DFT results

HISS run on SrNbO3 (space group I4/mcm) finished: unit cell volume (Z = 4) = 257.0 Å³
DFT-r2SCAN run on PdCrO2 (space group R-3m) finished: unit cell volume (hexagonal axes) = 133.9 Å³, number of formula units Z = 3, volume per atom = 11.16 Å³
vdW-DF2 run on Al2GaP3 (space group Imm2) finished: volume of the conventional unit cell = 265.7 Å³, number of atoms in the cell = 12
SevenNet-l3i5 (machine-learned potential) run on InGaAlP3 (space group Cmc21) finished: cell volume = 542.7 Å³, number of formula units Z = 4
DFT (LDA) run on AlBNP (space group P-6m2) finished: unit cell volume = 55.52 Å³, number of atoms in the cell = 4, volume per atom = 13.88 Å³
DFT-r2SCAN run on Ga5AlN6 (space group Cm) finished: unit-cell volume = 270.2 Å³, number of atoms in the cell = 24, volume per atom = 11.26 Å³
DFT-HSE06 run on MgScZr (space group P3m1) finished: unit cell volume = 71.81 Å³, number of formula units Z = 1
DFT-r2SCAN run on Cu2ZnSnS2Se2 (space group Fmm2) finished: volume of the unit cell = 684.6 Å³, number of atoms in the cell = 32, volume per atom = 21.39 Å³
DFT-PBEsol run on MoSbF6 (space group P3) (remark: not the ground state) finished: unit cell volume (Z = 3) = 385.9 Å³
DFT-r2SCAN run on ordered Hg0.5Cd0.5S2C2N2 (space group I-4) finished: unit cell volume = 573.2 Å³, number of atoms in the cell = 28
rev-vdW-DF2 run on Pt2MoS4Se2 (space group P-6m2) finished: conventional cell volume (9 atoms) = 179.6 Å³, volume per atom = 19.95 Å³
rev-vdW-DF2 run on Mo3ReS8 (space group Imm2) finished: cell volume (24 atoms) = 431.9 Å³
PET-OMat-S (machine-learned potential) run on SiGe (space group R-3m) finished: unit-cell volume (hexagonal axes) = 263.4 Å³, number of formula units Z = 6
DFT-r2SCAN run on MgAg4In (space group C2/m) finished: conventional cell volume (Z = 2) = 218.3 Å³
DFT-PBEsol run on ordered HfIrCoIn0.5Ga0.5 (space group P-4m2) finished: volume of the unit cell = 121.2 Å³, number of atoms in the cell = 8, volume per atom = 15.15 Å³
DFT-PBEsol run on InGa3As3Sb (space group Cm) finished: cell volume V = 406.7 Å³, number of formula units Z = 2, volume per atom = 25.42 Å³
DFT-r2SCAN run on LaCuSe2 (space group P3m1) finished: unit cell volume = 102.4 Å³, number of atoms in the cell = 4
DFT-PBE run on NaLiNb2O6 (space group R3) finished: unit-cell volume (hexagonal axes) = 352.8 Å³, number of formula units Z = 3
r²SCAN+D3(BJ) run on Hf2SnSTe4Se (space group P1) (remark: doubtful: it relaxed to a cell whose proportions differ from the given one's by over 8%) finished: conventional cell volume (9 atoms) = 271.6 Å³
DFT-PBEsol run on Ag4Al (space group Immm) finished: conventional cell volume = 163.3 Å³, number of atoms in the cell = 10, volume per atom = 16.33 Å³
DFT-r2SCAN run on HfTiAg (space group P4/mmm) finished: cell volume V (6 atoms) = 112.4 Å³, volume per atom = 18.73 Å³
HSE12s run on ordered PbS0.25Se0.5Te0.25 (space group I-42m) finished: unit-cell volume = 650.4 Å³, number of atoms in the cell = 16
DFT-PBEsol run on KBiGe2O6 (space group I-42m) finished: unit-cell volume (20 atoms) = 219.4 Å³
DFT-PBEsol run on MgZnO2 (space group P-4m2) finished: cell volume = 47.39 Å³, number of formula units Z = 1